At the r2SCAN level, CuCNS in P63mc (-0.5% biaxial strain in the (10-10) plane) shows an E(ε) − E(0) of 0.355 meV/atom and an average in-plane stress (σxx + σyy)/2 (tensile > 0) of -0.673 GPa. At the PET-OMat-S (machine-learned potential) level, ordered SrRhGe0.5Si0.5 in P4mm, No. 99 (-3% (001) biaxial strain) shows an E(ε) − E(0) of 16.68 meV/atom and an average in-plane stress (σxx + σyy)/2 (tensile > 0) of -3.508 GPa. According to PET-MAD-S 1.6 (machine-learned potential), M'-LuTaO4 in P2/c, No. 13 (+1% (100) biaxial strain) has an E(ε) − E(0) of 1.752 meV/atom and an average in-plane stress (σxx + σyy)/2 (tensile > 0) of 2.401 GPa. At the HSE06 level, ordered InSb0.75P0.25 in Cm, No. 8 (uniaxial [001] strain of +1%) shows an E(ε) − E(0) of 0.747 meV/atom and a uniaxial normal stress (compression negative) of 0.619 GPa. According to SevenNet-0 (machine-learned potential), Pt2In3 intermetallic in P-3m1, No. 164 (uniaxial [11-20] strain of -1%) has an E(ε) − E(0) of 0.394 meV/atom and a uniaxial normal stress (compression negative) of -0.592 GPa. At the optB86b-vdW level, tetragonal SiS2 in I-42d, No. 122 (+2.25% [110]/[001] shear strain) shows an E(ε) − E(0) of 1.342 meV/atom and a shear stress σs of 0.883 GPa. According to r2SCAN+rVV10, Ca3Cu2Zn2P4 in P-3m1 (-1.5% uniaxial strain along [0001]) has an E(ε) − E(0) of 1.439 meV/atom and a uniaxial normal stress (compression negative) of -1.673 GPa. According to PET-MAD-S 1.6 (machine-learned potential), Ru3Pt2NiAl2 intermetallic in P4/mmm, No. 123 (+3.6% [001]/[110] shear strain) has an E(ε) − E(0) of 8.976 meV/atom and a shear stress σs of 5.958 GPa. According to SevenNet-0 (machine-learned potential), Sr2CuInO3S in P4/nmm, No. 129 (-0.8% (001) biaxial strain) has an E(ε) − E(0) of 0.972 meV/atom and an average in-plane stress (σxx + σyy)/2 (tensile > 0) of -1.173 GPa. At the r2SCAN level, Cs2SnBrCl3I2 in Fmm2 (+1% biaxial strain in the (100) plane) shows an E(ε) − E(0) of 0.327 meV/atom and an average in-plane stress (σxx + σyy)/2 (tensile > 0) of 0.137 GPa. According to r2SCAN-L, zircon-type HfSiO4 (+0.5% (001) biaxial strain) has an E(ε) − E(0) of 0.498 meV/atom and an average in-plane stress (σxx + σyy)/2 (tensile > 0) of 2.051 GPa. At the PBEsol level, LaSeO3F in P-1, No. 2 (uniaxial [001] strain of -1.5%) shows an E(ε) − E(0) of 1.877 meV/atom and a uniaxial normal stress (compression negative) of -2.123 GPa. At the PBEsol level, tantalum iridium germanide (TaIrGe) in F-43m, No. 216 (+1% (110) biaxial strain) shows an E(ε) − E(0) of 3.716 meV/atom and an average in-plane stress (σxx + σyy)/2 (tensile > 0) of 3.313 GPa. At the PBEsol level, ordered Zn0.6Cd0.2Hg0.2Se0.2Te0.8 in Pm, No. 6 (uniaxial [010] strain of -3%) shows an E(ε) − E(0) of 3.875 meV/atom and a uniaxial normal stress (compression negative) of -1.478 GPa. According to r2SCAN+D4, CH7N7O4 in Pc (-0.75% biaxial strain in the (001) plane) has an E(ε) − E(0) of 0.049 meV/atom and an average in-plane stress (σxx + σyy)/2 (tensile > 0) of -0.128 GPa. According to optB88-vdW, B1 InAs (uniaxial [110] strain of -3%) (remark: doubtful) has an E(ε) − E(0) of 4.380 meV/atom. At the PBEsol level, Ga4Al3SbAs6 in R3m, No. 160 (+2.25% [11-20]/[0001] shear strain) shows an E(ε) − E(0) of 1.261 meV/atom and a shear stress σs of 0.764 GPa. According to MACE-MPA-0 (machine-learned potential), rhodium tin telluride (RhSnTe) in P2_1/c, No. 14 (+1.5% (010) biaxial strain) has an E(ε) − E(0) of 4.412 meV/atom and an average in-plane stress (σxx + σyy)/2 (tensile > 0) of 1.996 GPa. At the HISS level, Zn2Hg4Se5Te in P3m1, No. 156 ((10-10)-plane biaxial strain: +3%, cell clamped out of plane) shows an E(ε) − E(0) of 19.01 meV/atom and an average in-plane stress (σxx + σyy)/2 (tensile > 0) of 3.371 GPa. At the r2SCAN level, chalcopyrite CdSiAs2 in I-42d, No. 122 ((100)-plane biaxial strain: +2%, cell clamped out of plane) shows an E(ε) − E(0) of 8.659 meV/atom and an average in-plane stress (σxx + σyy)/2 (tensile > 0) of 2.767 GPa. At the PBEsol level, La2Pt3ZnSn4 intermetallic in P-4m2, No. 115 (+3% (001) biaxial strain) (remark: doubtful) shows an E(ε) − E(0) of 10.51 meV/atom. According to MACE-MPA-0 (machine-learned potential), CsC2O2 in C2/m, No. 12 (uniaxial [010] strain of -2.4%) has an E(ε) − E(0) of 1.059 meV/atom and a uniaxial normal stress (compression negative) of -0.725 GPa. According to PBEsol, titanium platinum nickel silicide (Ti3Pt2NiSi3) in P3m1, No. 156 (uniaxial [11-20] strain of +2%) has an E(ε) − E(0) of 3.966 meV/atom and a uniaxial normal stress (compression negative) of 4.200 GPa. According to SevenNet-l3i5 (machine-learned potential), Sr2Ni6Sn in C2/m (+0.5% uniaxial strain along [100]) has an E(ε) − E(0) of 0.073 meV/atom and a uniaxial normal stress (compression negative) of 0.269 GPa. According to LDA, indium nitride (InN) (+2.25% [1-100]/[11-20] shear strain) has an E(ε) − E(0) of 1.190 meV/atom and a shear stress σs of 1.127 GPa. At the rigid-ion Morse (force field) level, rocksalt BaO in Fm-3m, No. 225 (+1.5% [001]/[110] shear strain) shows an E(ε) − E(0) of 0.250 meV/atom and a shear stress σs of 0.257 GPa. According to GAM, Cu2CaGeTe4 in I-42m, No. 121 (-1.6% (100) biaxial strain) has an E(ε) − E(0) of 2.041 meV/atom and an average in-plane stress (σxx + σyy)/2 (tensile > 0) of -0.553 GPa. At the optB88-vdW level, SiO2 in P6222 (+1.6% uniaxial strain along [0001]) shows an E(ε) − E(0) of 1.073 meV/atom and a uniaxial normal stress (compression negative) of 1.581 GPa. At the PET-OMAD-S (machine-learned potential) level, ordered Sn0.5Ge1.5C in P3m1, No. 156 (-1.6% (0001) biaxial strain) shows an E(ε) − E(0) of 5.810 meV/atom and an average in-plane stress (σxx + σyy)/2 (tensile > 0) of -3.558 GPa. At the AM05 level, W3Au intermetallic in Pm-3n, No. 223 (uniaxial [111] strain of +1.6%) shows an E(ε) − E(0) of 1.588 meV/atom and a uniaxial normal stress (compression negative) of 2.315 GPa. According to PBEsol, CdHg5S4Te2 in P3m1, No. 156 (uniaxial [11-20] strain of +1%) has an E(ε) − E(0) of 0.374 meV/atom and a uniaxial normal stress (compression negative) of 0.423 GPa. At the PET-OMat-S (machine-learned potential) level, Co2B in I4/mcm (-1.2% biaxial strain in the (001) plane) shows an E(ε) − E(0) of 3.456 meV/atom and an average in-plane stress (σxx + σyy)/2 (tensile > 0) of -5.477 GPa.